| Formula | Symmetry | Case | Method | Remark | Result |
|---|---|---|---|---|---|
| tetragonal cesium silver telluride CsAg5Te3 | P42/mnm | nitrogen dopant on a tellurium site (NTe), 8i site at (0.18, 0.61, 0), under the growth conditions most favorable for the defect | r²SCAN+rVV10 with HSE06 band edges | further charges may be stable | formation energy at the VBM for charge state +1 5.27 eV; formation energy at the VBM for charge state -1 5.00 eV |
| tetragonal strontium calcium indium oxide Sr2CaInO | P4/mmm | - | r²SCAN+rVV10 | - | unscreened Drude plasma energy 3.10 eV; lowest bare plasma energy over all polarisations 2.57 eV; energy of the lowest-lying plasmon 8.14 eV; percentage of solar radiation absorbed by an opaque slab 61 %; visible transmittance T_vis at a film thickness of 10 nm 41 %; width of the hyperbolic region 0.34 eV |
| cubic TaNiIrAl intermetallic | F-43m | - | r²SCAN | - | magnetic moment on the tantalum atom 0.15 μ_B; magnetic moment on the nickel atom 0.52 μ_B; magnetic moment on the iridium atom 0.13 μ_B |
| rhombohedral silver antimony ditelluride | R3m | - | r²SCAN+rVV10 | - | magnetization M 0.0 μB per atom |
| Y4PdGe3 | Pmm2 | - | r²SCAN | - | average QTAIM charge of Y 1.61 e; average QTAIM charge of Pd -1.74 e; average QTAIM charge of Ge -1.56 e |
| trigonal Cu3Ru3NbIr intermetallic | P3m1 | - | LDA | doubtful: it includes the strain energy of another functional's geometry | energy relative to the composition-weighted average of Cu3Ru3Ir2 and Cu3Ru3Nb2 in their P-3m1 forms 15.97 meV atom⁻¹ |
| tetragonal RhCu3Pd2 intermetallic | P4/mmm | - | r²SCAN | - | mass density 10.64 g/cm³; average nearest-neighbor distance ⟨d_NN⟩ 2.616 Å; lattice parameter a 2.723 Å; c-axis lattice parameter 10.66 Å; mean distance d_avg of the 12 nearest atoms from the Cu site 2.654 Å |
| monoclinic strontium palladium silicide Sr2Pd2Si | C2/c | - | r²SCAN | - | width of the hyperbolic region 0.01 eV; average interband dielectric loss factor ε″ over the 800–2500 nm band 25 |
| interface of GaAs1−xPx (x = 0.4375) with Al0.375Ga0.625As0.6875P0.3125, coherently strained to (110)-oriented GaP | - | - | HSE06+SOC | - | conduction band lineup (second layer measured from the first layer) -0.211 eV; valence band lineup (first layer measured from the second layer) 0.108 eV; theoretical band gap of the first layer 1.60 eV; theoretical band gap of the second layer 1.49 eV |
| Gd2HfO5 | C2/c | - | r²SCAN | - | Δa/a_0 in percent at a ΔV/V_0 of 1% 0.18; relative change in lattice constant b (%) for a volume expansion of 1% 0.34; relative change in cell parameter c (%) for a relative volume change of 1% 0.42 |
| LaCrSi2 | Cmcm | - | r²SCAN | - | ρλ figure of merit along the worst transport axis 70.4 ×10⁻¹⁶ Ω m² |
| tetragonal V2RhIr intermetallic | P4/mmm | - | r²SCAN+SOC | - | orbital magnetic moment of vanadium with spins along [1 −1 0] -0.007 μ_B |
| monoclinic CdZn3Se2Te2 | Pm | - | DD-r²SCANH | - | theoretical E_g (direct) 1.800 eV |
| P42/mnm IrO2(101) on P-4m2 AlInAs2(100) [zincblende (110)] | - | - | r²SCAN+rVV10 | this method failed a lab check: work of separation | W_sep 2.13 J m-2 |
| P63mc GaN(11-20) on Pbcn MgNb2O6(100) | - | - | r²SCAN+rVV10 | - | W_sep 1.51 J m-2; shortest nearest-neighbor distance across the interface 2.01 Å; interface dipole barrier 1.87 eV |
| tetragonal Nb2Rh9Ga intermetallic | P4/mmm | - | r²SCAN | - | position of the reflectivity dip 520 nm; reflectivity at the dip 62 % |
| monoclinic cesium lutetium vanadium oxide Cs3LuV2O8 | P21/m | - | r²SCAN | - | E_form -2.8 eV/atom |
| trigonal barium iron bismuth oxide Ba3FeBi2O9 | P-3m1 | - | PET-OMat-S (machine-learned potential) | without LO-TO splitting | highest phonon wavenumber at q = 0 (without LO–TO splitting) 605 cm⁻¹ |
| tetragonal In4GeS3 | I4/mmm | - | PET-MAD-S 1.6 (machine-learned potential) | - | elastic stiffness coefficient c44 25.66 GPa; Poisson's ratio (Hill) 0.292; polycrystalline longitudinal elastic wave velocity v_l 4.135 km/s; polycrystalline shear wave velocity 2.240 km/s; θ_D from the mean sound velocity 265.0 K |
| tetragonal CrCoPt2 intermetallic | P4/mmm | under biaxial strain of +3% in the (001) plane | GGA-PBEsol | doubtful | strain perpendicular to the (001) plane -2.730 % |
| rhombohedral PAt3O4 | R3 | - | r²SCAN+rVV10 | - | cell volume per atom 36 Å³/atom |
| cubic barium bismuth oxide Ba3BiO | Pm-3m | - | r²SCAN+rVV10 | - | bulk modulus B_0 44 GPa |
| ScTiFe4 | F-43m | (100) surface, ending in half a plane of Sc over 2 Fe | r²SCAN | - | outward relaxation of surface Sc atoms relative to the slab center -0.06 Å |
| GaAlP2 | I-42d | - | r²SCAN | - | mean phonon frequency ⟨ω⟩ for Ga atoms 178 cm⁻¹; mean phonon frequency ⟨ω⟩ for Al atoms 315 cm⁻¹; mean phonon frequency ⟨ω⟩ for P atoms 313 cm⁻¹ |
| orthorhombic calcium aluminum phosphide Ca3AlP3 | Pnma | (100) face, P termination above Ca, from the bulk band edges | r²SCAN | - | surface ionisation energy 3.5 eV |
| V2MoPd9 | P4/mmm | - | r²SCAN | - | minimum vanadium–palladium bond distance d_min 2.71 Å; first-neighbor distance r(Pd–Pd) 2.74 Å; minimum molybdenum–palladium bond distance d_min 2.76 Å |
| monoclinic Nb12O29(SeO4) | C2 | - | r²SCAN | - | r2SCAN band gap before spin-orbit correction 2.51 eV |
| trigonal indium titanium tungsten nitride InTiWN2 | P3m1 | - | r²SCAN | - | mass density 9.82 g/cm³; atomisation energy per atom 5.54 eV/atom; DOS at E_F 0.39 per eV per atom |
| hexagonal ThRh2 intermetallic | P63/mmc | - | r²SCAN+SOC | The undoped crystal's own electrons and holes change the coefficient by 10 μV/K or more up to 10²¹ per cm³ at 300 K, up to 10²¹ at 600 K and up to 10²¹ at 900 K, and the second set's often at heavier doping and lower temperature too. Those values, of which some even have their sign reversed, hang on the overlap, and on giving electrons and holes the same relaxation time. HSE06 gives these bands no gap | number density of carriers of each sign without doping at room temperature 5.7e+20 cm⁻³; number density of carriers of each sign without doping at 600 K 6.5e+20 cm⁻³; number density of carriers of each sign without doping at 900 K 8.3e+20 cm⁻³ |
| monoclinic TlSrAsS4 | P21/m | - | r²SCAN+rVV10 | - | cell volume per atom 26 Å³/atom |
| tetragonal Al4As2PSb | I-4 | - | GGA-PBEsol | - | m_h* (harmonic average over directions) 0.247 m0; G_VRH 37.61 GPa; E_VRH 95.67 GPa; elastic stiffness coefficient c11 104.4 GPa; elastic stiffness coefficient c12 52.65 GPa |
| F-43m CdS (111)A/P63/mmc Li3As (0001) interface | - | - | r²SCAN+rVV10 with HSE06 band edges | - | valence band lineup (film measured from the substrate) -1.73 eV; conduction band lineup (film measured from the substrate) -0.702 eV |